Computed values

PbI2 in P63mc, sheet, 4 layers | PET-MAD-S 1.6+D3(BJ) (machine-learned potential) | cleavage energy: 0.19 J/m²
MoS2Se2W in No. 6, atomically thin sheet, 2 layers | PBE+D3(BJ) | cleavage energy: 0.60 J/m²
Cl4GaLi in No. 12, atomically thin sheet, 2 layers | PET-OMAD-S+D3(BJ) (machine-learned potential) | cleavage energy: 0.29 J/m²
rhombohedral Bi2Se3 in R-3m, sheet, 1 layer | MACE-MPA-0+D3(BJ) (machine-learned potential) | cleavage energy: 0.37 J/m²
WMoSe4 in C2/m, sheet, 1 layer | CHGNet 0.3.0+D3(BJ) (machine-learned potential) | cleavage energy: 0.52 J/m²
Sb2SeTe2 in R3m, sheet, 1 layer | PET-OMat-S+D3(BJ) (machine-learned potential) | cleavage energy: 0.40 J/m²
BiSbSe2Te in No. 160, atomically thin sheet, 2 layers | r2SCAN+D3(BJ) | cleavage energy: 0.33 J/m²
NbWS2Se2 in Cm, sheet, 4 layers | PBE+D3(BJ) | cleavage energy: 0.70 J/m²
CoMoS2Se2 in Cm, sheet, 2 layers | LDA | cleavage energy: 0.40 J/m²
HfNbS4 in No. 10, atomically thin sheet, 1 layer | PBE+D3(BJ) | cleavage energy: 0.50 J/m²
MoS5SeW2 in No. 8, atomically thin sheet, 1 layer | PET-OMat-S+D3(BJ) (machine-learned potential) | cleavage energy: 0.52 J/m²
Bi2SeTe2 in No. 166, atomically thin sheet, 3 layers | LDA | cleavage energy: 0.37 J/m²